## tetragonal HfTa<sub>12</sub>O<sub>29</sub> (I-4m2, no. 119)
DFT-r2SCAN results
volume of the unit cell (Z = 2): 1100 Å³
volume per atom: 13.10 Å³